Calculated properties

r²SCAN+U run on Ni5GeO4(BO3)2 [P2_1/c, #14] finished: total magnetic moment per formula unit = 0.00 μ_B
r2SCAN run on B20 nickel monosilicide finished: magnetic moment = 0.00 μB/formula unit
r²SCANh run on Ca2TiO4 [Fd-3m] finished: net magnetic moment = 0.00 μB per formula unit
r2SCAN run on ScH2I [P2_1/c, #14] finished: net moment = 0.00 μB/formula unit
r²SCAN+rVV10 run on CrVO4-type thallium(III) phosphate finished: net magnetic moment = 0.00 μB/formula unit
HSE06 run on calcite-type VBO3 [R-3c] finished: total magnetic moment = 2.0 μB per formula unit
r2SCAN run on fluoborite (Mg3(BO3)F3) finished: total moment μ_tot = 0.00 μB per formula unit
EV93 run on Mg2VI6 [C2/m, #12] finished: total spin moment = 3.00 μB per formula unit
HISS run on FeIr4ZnGa2 [P4/mmm, #123] finished: magnetic moment = 4.50 μB/formula unit
r²SCAN+U+rVV10 run on NiW2O7 [P2_1, #4] (remark: the magnetic order is undecided) finished: total spin moment = 2.0 μB per formula unit
r2SCAN run on Cs2AgAlF6 [R-3m, #166] finished: magnetic moment = 0.00 μB per formula unit
BEEF-vdW run on FeCo2Ni [P4mm] (remark: another spin order may be lower) finished: total spin moment per formula unit = 6.39 μB
PBEsol+SOC run on SrCrF6 [R-3m, #166] (remark: another spin order may be lower) finished: magnetic moment = 2.00 μB per formula unit
r2SCAN run on CuMgO2 [Cmme, #67] finished: net magnetic moment = 0.00 μB per formula unit
r²SCAN+rVV10 run on alpha-silver metavanadate [C2/c, #15] finished: total spin moment per formula unit = 0.00 μB
r²SCAN+rVV10 run on NaSnBr3 [R3c] finished: magnetic moment = 0.00 μB/formula unit
r2SCAN run on silicon diselenide [Ibam, #72] finished: total spin moment = 0.00 μB per formula unit
r2SCAN run on Cs4CaMg3F12 [R-3m, #166] finished: magnetic moment = 0.00 μB per formula unit
PBE run on RbFeTe2 [C2/c] finished: magnetic moment per formula unit = 0.00 μB
r2SCAN run on RbCuThS3 [Cmcm] finished: magnetic moment = 0.00 μB per formula unit
PBEsol run on orthorhombic LuFeO3 [Pnma, #62] (remark: in its own antiferromagnetic order) finished: magnetic moment = 0.00 μB per formula unit
PW91 run on TiBiAl2O6 [R32] (remark: another spin order may be lower) finished: magnetic moment per formula unit = 1.0 μB
r2SCAN run on EuCu2Al3 [P6/mmm] finished: total spin moment = 0.00 μB per formula unit
r2SCAN run on LiZn2GaO4 [Pmn2_1, #31] finished: net moment per formula unit = 0.00 μB